Computed values

LuNiGa4 (Cmcm) was studied in r²SCAN, where its second-order elastic constant C44 equals 47.9 GPa, its second-order elastic constant C55 equals 71.2 GPa and its second-order elastic constant C66 equals 49.4 GPa. SnNb3O6 (P63/mcm) was studied in r²SCAN, where its second-order elastic constant C11 equals 340 GPa, its second-order elastic constant C12 equals 101 GPa, its second-order elastic constant C13 equals 27.7 GPa, its second-order elastic constant C33 equals 189 GPa and its second-order elastic constant C44 equals 18.6 GPa.